First-principles data

Compound, Symmetry, Functional, Result
Ge3Si, "R3m, No. 160", GFN1-xTB (tight binding), volume of the unit cell (hexagonal axes) 284.8 Å³; number of atoms in the cell 12; volume per atom 23.73 Å³
TiTa5C6, "C2/m, No. 12", PET-MAD-S 1.6 (machine-learned potential), volume of the unit cell 262.7 Å³; number of atoms in the cell 24
SrPbHf2O6, Imm2, BEEF-vdW, volume of the unit cell (20 atoms) 282.9 Å³; volume per atom 14.14 Å³
Au3Pd2Ca4, "P-3m1, No. 164", r²SCAN, volume of the unit cell 198.2 Å³; number of atoms in the cell 9
ZrTi2ZnIn2, I4/mmm, HSE, volume of the unit cell (Z = 4) 450.0 Å³
cubic perovskite CdTiO3, Pm-3m, GGA-PBEsol, volume of the unit cell 56.64 Å³; number of atoms in the cell 5
In3NiLa, "I-4m2, No. 119", GGA-PBEsol, volume of the unit cell 230.4 Å³; number of atoms in the cell 10; volume per atom 23.04 Å³
NbPb3S6, "P-31c, No. 163", r²SCAN, volume of the unit cell 527.0 Å³; number of atoms in the cell 20; volume per atom 26.35 Å³